With r2SCAN+U, harmonic, we obtain for LiTi(HAsO4)(AsO4) (Pc) (element: O) a r2SCAN+U top-to-bottom frequency ratio of the first phonon gap (1 if gapless) of 1.34, a zero-point vibrational energy (ZPVE) calculated with r2SCAN+U of 93.1 meV/atom, a lattice vibrational entropy at 298 K from r²SCAN+U harmonic phonons of 218 J/(mol K), a centroid of the O partial vibrational DOS (r2SCAN+U) of 460 cm-1, a ⟨F⟩_O (r2SCAN+U) of 289 N/m and a r2SCAN+U rms vibrational amplitude of O per Cartesian direction at 0 K of 0.0626 Å.
Calculations on W$_{4}$Gd$_{2}$O$_{15}$ (P2$_{1}$/c) with harmonic phonons (r2SCAN+U, with PBEsol+U's Born charges) yield a r2SCAN+U top-to-bottom frequency ratio of the first phonon gap (1 if gapless) of 1.03, a zero-point vibrational energy (ZPVE) calculated with r2SCAN+U of 69.7 meV/atom, a lattice vibrational entropy at 298 K from r²SCAN+U harmonic phonons of 491 J/(mol K) and a harmonic lattice specific heat at T = 298 K at the r²SCAN+U level of 391 J/(mol K).
Calculations on delafossite CuInO2 (R-3m) with r2SCAN+U, harmonic yield a r2SCAN+U top-to-bottom frequency ratio of the first phonon gap (1 if gapless) of 1.11, a zero-point vibrational energy (ZPVE) calculated with r2SCAN+U of 57.7 meV/atom and a lattice vibrational entropy at 298 K from r²SCAN+U harmonic phonons of 96.4 J/(mol K).
With harmonic phonons (r2SCAN+U, with PBEsol+U's Born charges), we obtain for barium manganate(V) (Ba$_{3}$Mn$_{2}$O$_{8}$) (R$\bar{3}$m) a r2SCAN+U top-to-bottom frequency ratio of the first phonon gap (1 if gapless) of 1.39, a zero-point vibrational energy (ZPVE) calculated with r2SCAN+U of 59.0 meV/atom, a lattice vibrational entropy at 298 K from r²SCAN+U harmonic phonons of 341 J/(mol K) and a harmonic lattice specific heat at T = 298 K at the r²SCAN+U level of 257 J/(mol K).
With harmonic phonons (r2SCAN+U, with PBEsol+U's Born charges), we obtain for Fe4B6O13 (I-42m) a r2SCAN+U top-to-bottom frequency ratio of the first phonon gap (1 if gapless) of 1, a zero-point vibrational energy (ZPVE) calculated with r2SCAN+U of 108.0 meV/atom, a lattice vibrational entropy at 298 K from r²SCAN+U harmonic phonons of 276 J/(mol K) and a harmonic lattice specific heat at T = 298 K at the r²SCAN+U level of 322 J/(mol K).
With harmonic phonons (r2SCAN+U, with PBEsol+U's Born charges), we obtain for RbMoO$_{5}$PCl (P4/nmm) a r2SCAN+U top-to-bottom frequency ratio of the first phonon gap (1 if gapless) of 1.17, a zero-point vibrational energy (ZPVE) calculated with r2SCAN+U of 73.8 meV/atom, a lattice vibrational entropy at 298 K from r²SCAN+U harmonic phonons of 216.0 J/(mol K) and a harmonic lattice specific heat at T = 298 K at the r²SCAN+U level of 163.8 J/(mol K).
With harmonic phonons (r2SCAN+U, with PBEsol+U's Born charges), we obtain for VHfO$_{4}$ (P2/c) a r2SCAN+U top-to-bottom frequency ratio of the first phonon gap (1 if gapless) of 1, a zero-point vibrational energy (ZPVE) calculated with r2SCAN+U of 73.5 meV/atom, a lattice vibrational entropy at 298 K from r²SCAN+U harmonic phonons of 100.2 J/(mol K) and a harmonic lattice specific heat at T = 298 K at the r²SCAN+U level of 109.2 J/(mol K).
With harmonic phonons (r2SCAN+U, with PBEsol+U's Born charges), we obtain for FeMg$_{4}$O$_{5}$ (I4/m) a r2SCAN+U top-to-bottom frequency ratio of the first phonon gap (1 if gapless) of 1, a zero-point vibrational energy (ZPVE) calculated with r2SCAN+U of 69.8 meV/atom, a lattice vibrational entropy at 298 K from r²SCAN+U harmonic phonons of 150 J/(mol K) and a harmonic lattice specific heat at T = 298 K at the r²SCAN+U level of 189 J/(mol K).
With r2SCAN+U, harmonic, we obtain for scandium phosphate (ScPO$_{4}$) (Pnma) a r2SCAN+U top-to-bottom frequency ratio of the first phonon gap (1 if gapless) of 1.07, a zero-point vibrational energy (ZPVE) calculated with r2SCAN+U of 92.5 meV/atom and a lattice vibrational entropy at 298 K from r²SCAN+U harmonic phonons of 91.2 J/(mol K).
Calculations on iron(III) tantalate (FeTaO$_{4}$) (I4$_{1}$md) with harmonic phonons (r2SCAN+U, with PBEsol+U's Born charges) yield a r2SCAN+U top-to-bottom frequency ratio of the first phonon gap (1 if gapless) of 1.03, a zero-point vibrational energy (ZPVE) calculated with r2SCAN+U of 67.9 meV/atom, a lattice vibrational entropy at 298 K from r²SCAN+U harmonic phonons of 112.8 J/(mol K) and a harmonic lattice specific heat at T = 298 K at the r²SCAN+U level of 113.4 J/(mol K).
Calculations on Cu$_{5}$O$_{10}$As$_{2}$ (P$\bar{1}$) with harmonic phonons (r2SCAN+U, with PBEsol+U's Born charges) yield a r2SCAN+U top-to-bottom frequency ratio of the first phonon gap (1 if gapless) of 1.03, a zero-point vibrational energy (ZPVE) calculated with r2SCAN+U of 68.6 meV/atom, a lattice vibrational entropy at 298 K from r²SCAN+U harmonic phonons of 350 J/(mol K) and a harmonic lattice specific heat at T = 298 K at the r²SCAN+U level of 318 J/(mol K).
With harmonic phonons (r2SCAN+U, with PBEsol+U's Born charges), we obtain for Ni$_{4}$SrO$_{8}$ (R$\bar{3}$m) a r2SCAN+U top-to-bottom frequency ratio of the first phonon gap (1 if gapless) of 1, a zero-point vibrational energy (ZPVE) calculated with r2SCAN+U of 77.6 meV/atom, a lattice vibrational entropy at 298 K from r²SCAN+U harmonic phonons of 199 J/(mol K) and a harmonic lattice specific heat at T = 298 K at the r²SCAN+U level of 229 J/(mol K).